Calculated properties

At the PBEsol level, the (010) surface of MgZn6Ga2 (Immm) (11.1 Å film) shows an E_vac − EF of 4.3 eV.
According to r2SCAN, Ca1 P1 Pt1 (I41md) has an average volume of calcium atoms by Bader partitioning of 12.9 Å^3, an average volume of platinum atoms by Bader partitioning of 25.2 Å^3 and an average volume of phosphorus atoms by Bader partitioning of 20.8 Å^3.